First-principles data

Within r²SCAN+rVV10, potassium calcium zinc selenide (K2CaZn2Se4) (#12) is found to have a dNN(Zn–Se) of 2.38 Å, a dNN(Ca–Se) of 2.90 Å and a dNN(K–Se) of 3.35 Å.

Within DFT (r2SCAN), DyScO2Se (#11) is found to have a dNN(Sc–O) of 2.04 Å, a dNN(Dy–O) of 2.22 Å and a dNN(Sc–Se) of 2.74 Å.

Within DFT (r2SCAN), intermetallic Y3Pt4In4 (#71) is found to have a dNN(Pt–In) of 2.72 Å and a dNN(Y–Pt) of 3.03 Å.

Within DFT (r2SCAN), lanthanum nickel phosphide (LaNi3P2) (#12) is found to have a dNN(Ni–P) of 2.19 Å and a dNN(La–P) of 3.03 Å.

rock-salt radium oxide was studied in DFT (r2SCAN), where its dNN(Ra–O) equals 2.87 Å.

Within r²SCAN+rVV10, C14H11NO4S (#2) is found to have a dNN(C–H) of 1.08 Å, a dNN(C–N) of 1.29 Å, a dNN(C–O) of 1.32 Å, a dNN(C–C) of 1.38 Å and a dNN(O–S) of 1.44 Å.

Within DFT (r2SCAN), V4Mo5Cr (P4/mmm) is found to have a dNN(Mo–Cr) of 2.61 Å and a dNN(V–Mo) of 2.63 Å.

Within DFT (r2SCAN), Ag6Ga2Al (P-1) is found to have a dNN(Ag–Al) of 2.74 Å and a dNN(Ag–Ga) of 2.77 Å.

SrFeAuP (P4/nmm) was studied in DFT (r2SCAN), where its dNN(Fe–P) equals 2.32 Å, its dNN(Au–Au) equals 2.75 Å and its dNN(Sr–P) equals 3.16 Å.

AcCrO4Br (C2/m) was studied in DFT (r2SCAN), where its dNN(Cr–O) equals 1.62 Å, its dNN(Ac–O) equals 2.55 Å and its dNN(Ac–Br) equals 3.09 Å.

Within DFT (r2SCAN), intermetallic TiNb5Rh6 (#71) is found to have a dNN(Ti–Rh) of 2.59 Å, a dNN(Nb–Rh) of 2.63 Å and a dNN(Nb–Nb) of 2.75 Å.

AcNpN2F (P4/nmm) was studied in DFT (r2SCAN), where its dNN(Np–N) equals 2.07 Å and its dNN(Ac–F) equals 2.60 Å.

lanthanum magnesium silicide (La2Mg6Si3) (#189) was studied in DFT (r2SCAN), where its dNN(Mg–Si) equals 2.63 Å and its dNN(La–Si) equals 3.35 Å.

sodium uranium sulfide (Na2US3) (#12) was studied in DFT (r2SCAN), where its dNN(U–S) equals 2.71 Å and its dNN(Na–S) equals 2.81 Å.

Within DFT (r2SCAN), Cs(UO2)2(C2O4)2(OH)·H2O (P21/m) is found to have a dNN(H–O) of 0.97 Å, a dNN(C–O) of 1.25 Å, a dNN(U–O) of 1.78 Å and a dNN(Cs–O) of 3.11 Å.

Within DFT (r2SCAN), intermetallic Y3ZnIn3 (#12) is found to have a dNN(Zn–In) of 2.67 Å, a dNN(In–In) of 2.87 Å and a dNN(Y–In) of 3.13 Å.

intermetallic NbV2Ga2 (#127) was studied in DFT (r2SCAN), where its dNN(Ga–Ga) equals 2.44 Å, its dNN(V–Ga) equals 2.51 Å and its dNN(Nb–Ga) equals 2.69 Å.

intermetallic La4IrCu3 (#25) was studied in DFT (r2SCAN), where its dNN(Cu–Cu) equals 2.64 Å, its dNN(Ir–Cu) equals 2.79 Å, its dNN(La–Ir) equals 2.90 Å and its dNN(La–Cu) equals 2.99 Å.

Nb14MoSn (P4/mmm) was studied in DFT (r2SCAN), where its dNN(Nb–Nb) equals 2.80 Å, its dNN(Nb–Mo) equals 2.81 Å and its dNN(Nb–Sn) equals 2.93 Å.

potassium indium bismuth oxide (K2InBiO) (#11) was studied in r²SCAN+rVV10, where its dNN(In–O) equals 2.04 Å, its dNN(K–O) equals 2.53 Å and its dNN(In–Bi) equals 2.92 Å.

KLi6SbO6 (R-3m) was studied in DFT (r2SCAN), where its dNN(Li–O) equals 1.94 Å, its dNN(Sb–O) equals 2.02 Å and its dNN(K–Li) equals 2.95 Å.

calcium silver germanide (Ca2AgGe2) (#127) was studied in DFT (r2SCAN), where its dNN(Ge–Ge) equals 2.62 Å, its dNN(Ag–Ge) equals 2.81 Å and its dNN(Ca–Ge) equals 3.02 Å.

Within r²SCAN+rVV10, C7H3OClF2 (#2) is found to have a dNN(C–H) of 1.08 Å, a dNN(C–O) of 1.19 Å, a dNN(C–F) of 1.33 Å, a dNN(C–C) of 1.38 Å and a dNN(C–Cl) of 1.80 Å.

Within DFT (r2SCAN), strontium palladium aluminum oxide (Sr2PdAlO6) (#166) is found to have a dNN(Al–O) of 1.87 Å, a dNN(Pd–O) of 1.96 Å and a dNN(Sr–O) of 2.68 Å.